DFT results

At the DFT (PBEsol) level, Ir2Ga2Sn (space group P-3m1, #164) shows a unit cell volume of 85.77 Å³ and a number of atoms in the cell of 5.

According to PET-OMat-S (machine-learned potential), cubic BAs (space group F-43m) has a unit cell volume of 111.9 Å³ and a number of formula units Z of 4.

At the r2SCAN meta-GGA level, MnRhCuZn (space group I-4m2, #119) shows a unit cell volume (8 atoms) of 105.2 Å³.

At the HSE06 hybrid DFT level, anti-K2NiF4-type Ca4Bi2O shows a unit cell volume of 371.7 Å³, a number of formula units Z of 2 and a volume per atom of 26.55 Å³.

At the r²SCAN+rVV10 level, Cs2GeI4 (space group Fmm2, #42) shows a unit cell volume (28 atoms) of 1293 Å³ and a volume per atom of 46.17 Å³.

At the BEEF-vdW level, BaCaGa (space group P-1, #2) shows a unit cell volume (6 atoms) of 219.1 Å³ and a volume per atom of 36.52 Å³.

According to PET-OMat-S (machine-learned potential), Mg5SSe4 (space group I4/mmm) has a unit cell volume of 406.1 Å³ and a number of formula units Z of 2.

At the r2SCAN meta-GGA level, Ti3V2O6 (space group C2/m) shows a unit cell volume of 447.5 Å³, a number of formula units Z of 4 and a volume per atom of 10.17 Å³.